Simulation summary

Pt3NaB (space group P6/mmm, No. 191) by DFT-PBEsol -> total magnetic moment per formula unit 0.00 μB